First-principles data

Crystal; Symmetry; Case; Theory; Remark; Result
ordered Ga0.5Al0.5P; R3m, No. 160; P vacancy (V_P), Wyckoff site 3a, x = 0, y = 0, z = 0.62; r2SCAN with HSE06 band edges; further charges may be stable; "0–0 transition energy for hole capture starting from charge state 0 1.21 eV; structural relaxation energy after a defect of charge 0 captures a hole 0.42 eV; average phonon energy for hole capture in charge state 0 22 meV; Huang–Rhys factor (lower bound) for hole capture in the 0 charge state 19.5; classical NMP hole-capture barrier (initial charge state 0) 0.37 eV; peak photon energy emitted if hole capture by the 0 charge state is radiative 0.79 eV"
La2Au2Ga; P4/mbm, No. 127; -; r2SCAN; -; DOS at the Fermi level 0.65 per eV per atom
YScO3(100) on SiC(110) (F-43m); -; -; r2SCAN+rVV10; -; "W_sep 2.90 J/m2; shortest nearest-neighbor distance across the interface 1.69 angstrom; interfacial dipole energy -2.35 eV"
Y6CdSi2S14; P3, No. 143; -; r2SCAN; -; theoretical band gap 2.37 eV
NaMnBr2Cl; Cmcm, No. 63; -; r2SCAN+U+rVV10; -; "energy above the hull (EAH) 20 meV/atom; mass per unit volume 3.78 g/cm3"
Pd5Si; C2/m, No. 12; -; r2SCAN; -; mean imaginary dielectric constant ε₂ due to interband transitions at wavelengths of 800 to 2500 nm 49
RbKPdH2; I4mm; -; r2SCAN+SOC; -; Eg (r2SCAN+SOC) 1.25 eV
zinc-blende AlP (110) surface; -; -; r2SCAN; -; surface energy 1.04 J/m2